DFT results

According to r2SCAN meta-GGA, orthorhombic Sn₄Au₄Ba₃ (Immm, no. 71) has a conventional cell volume (22 atoms) of 649.7 Å³.
According to DFT (PBE), orthorhombic SnGeO₄ (Cmmm, no. 65) has a volume of the unit cell of 133.2 Å³ and a number of formula units Z of 2.
At the PET-OMAD-S (machine-learned potential) level, Nb (Im-3m) shows a volume of the unit cell of 35.08 Å³ and a number of atoms in the cell of 2.
According to r2SCAN meta-GGA, trigonal ordered In₀.₅Al₀.₅As (P3m1, no. 156) has a unit cell volume (12 atoms) of 307.2 Å³ and a volume per atom of 25.60 Å³.
According to PET-OMat-S (machine-learned potential), cubic RuFeSr₂O₆ (Fm3̄m, no. 225) has a conventional cell volume of 496.2 Å³ and a number of formula units Z of 4.
At the r²SCAN+U level, rhombohedral Fe₃WP₆O₂₄ (R3, no. 146) shows a cell volume (hexagonal axes, 102 atoms) of 1366 Å³.
At the SCAN level, tetragonal PbSnSi₆ (P4̄2m, no. 111) shows a unit cell volume of 188.8 Å³ and a number of atoms in the cell of 8.
According to r²SCAN+rVV10, trigonal ScCuTe₂ (P3m1, no. 156) has a cell volume V of 102.2 Å³ and a number of atoms in the cell of 4.
According to PBE+U, Heusler TmAu2In (Fm-3m) has a unit cell volume (Z = 4) of 348.3 Å³.
At the bond-order (force field) level, orthorhombic ZnCd₄Te₅ (Imm2, no. 44) shows a volume of the unit cell of 652.1 Å³, a number of formula units Z of 2 and a volume per atom of 32.61 Å³.
According to HSE06 hybrid DFT, Pt3ZnSb2 (Cmcm) has a unit cell volume (Z = 4) of 463.5 Å³ and a volume per atom of 19.31 Å³.
At the DFT (PBE) level, tetragonal CuRh₂ (I4/mcm, no. 140) shows a unit-cell volume (12 atoms) of 166.6 Å³.
According to r2SCAN meta-GGA, tetragonal Rh₂NbMg (P4/mmm, no. 123) has a unit cell volume (4 atoms) of 61.68 Å³.
At the r2SCAN meta-GGA level, orthorhombic ordered Cs₀.₅Rb₀.₅Na₂As (Pmm2, no. 25) shows a volume of the unit cell of 262.7 Å³, a number of atoms in the cell of 8 and a volume per atom of 32.84 Å³.
At the r2SCAN meta-GGA level, monoclinic MoY₃N₅ (C2/m, no. 12) shows a unit cell volume (Z = 16) of 2134 Å³.
According to r2SCAN meta-GGA, monoclinic Pt₂CuS₄ (P2/m, no. 10) has a volume of the conventional unit cell of 250.7 Å³ and a number of atoms in the cell of 14.